With r2SCAN, we obtain for Y6Ge2PSe3 (C2/m, no. 12) a bulk modulus B of 76 GPa.